DFT results

With MACE-MPA-0 (machine-learned potential), we obtain for orthorhombic SrNi2SiGe (Fmm2, No. 42) a volume of the unit cell (20 atoms) of 349.9 Å³.

With PBE+D3(BJ), we obtain for hexagonal ReSTe (P6_3mc, No. 186) a unit cell volume (Z = 2) of 118.9 Å³.

With DFT-r2SCAN, we obtain for tetragonal Ru2Al3 (I4/mmm, No. 139) a volume of the unit cell (10 atoms) of 135.2 Å³ and a volume per atom of 13.52 Å³.

With DFT-HSE06, we obtain for trigonal LaAuZnAs2 (P3m1, No. 156) a unit cell volume of 113.5 Å³ and a number of atoms in the cell of 5.

Calculations on tetragonal KAg2PS4 (I-42m, No. 121) with DFT (LDA) yield a cell volume V (16 atoms) of 335.2 Å³.

Calculations on rhombohedral Li4O3 (R-3m, No. 166) with DFT-r2SCAN yield a cell volume V (hexagonal axes, 21 atoms) of 206.8 Å³ and a volume per atom of 9.850 Å³.

With DFT-r2SCAN, we obtain for tetragonal CuHg2AlSe4 (I-42m, No. 121) a cell volume V (Z = 2) of 405.7 Å³.

With DFT-HSE06, we obtain for cubic V2Ti2O7 (Fd-3m, No. 227) a unit cell volume of 885.5 Å³ and a number of atoms in the cell of 88.

Calculations on bcc Cs with DFT (LDA) yield a volume of the unit cell of 191.1 Å³ and a number of atoms in the cell of 2.

With DFT-r2SCAN, we obtain for Sc2Pt3Sn3 (P63/mcm) a volume of the conventional unit cell of 326.9 Å³ and a number of atoms in the cell of 16.

Calculations on orthorhombic ScHfTaO6 (Pbcn, No. 60) with DFT-HSE06 yield a volume of the conventional unit cell of 426.6 Å³ and a number of atoms in the cell of 36.

Calculations on ZrPbS (P4/nmm) with DFT-PBE yield a cell volume of 136.3 Å³ and a number of atoms in the cell of 6.

With DFT-PBEsol, we obtain for tetragonal GaAl4N5 (I-4, No. 82) a unit-cell volume of 213.1 Å³ and a number of formula units Z of 2.

With DFT-PBE, we obtain for TiNiCu (I4mm) a conventional cell volume (6 atoms) of 78.06 Å³ and a volume per atom of 13.01 Å³.

Calculations on hexagonal Mg3BN3 (P-6m2, No. 187) with r2SCAN+rVV10 yield a conventional cell volume (7 atoms) of 86.10 Å³.

With DFT-PBE, we obtain for cubic FeHfTe (F-43m, No. 216) a conventional cell volume of 222.6 Å³ and a number of formula units Z of 4.

Calculations on triclinic HfZrTiTe3S3 (P1, No. 1) with HSE06+D3(BJ) yield a unit cell volume of 218.8 Å³, a number of atoms in the cell of 9 and a volume per atom of 24.32 Å³.

With DFT-PBEsol, we obtain for cubic LaYHgZn (F-43m, No. 216) a conventional cell volume of 404.6 Å³ and a number of formula units Z of 4.

Calculations on beta-USi2 with DFT (LDA) yield a volume of the unit cell of 50.97 Å³ and a number of atoms in the cell of 3.

Calculations on Ni2InSb3 (P21/m) with r2SCAN+rVV10 yield a unit cell volume of 496.1 Å³ and a number of atoms in the cell of 24.

Calculations on trigonal SrB2O3(OH)2 (P31m, No. 157) with r2SCAN+rVV10 yield a unit-cell volume (10 atoms) of 80.80 Å³.

With optPBE-vdW, we obtain for monoclinic MgCd3Se4 (C2/m, No. 12) a cell volume of 374.7 Å³, a number of formula units Z of 2 and a volume per atom of 23.42 Å³.

Calculations on MoRh (R-3m) with PET-OMAD-S (machine-learned potential) yield a conventional cell volume (hexagonal axes) of 85.87 Å³, a number of formula units Z of 3 and a volume per atom of 14.31 Å³.

Calculations on BaSrHf3O8 (Cm) with DFT-r2SCAN yield a unit cell volume (Z = 2) of 410.0 Å³ and a volume per atom of 15.77 Å³.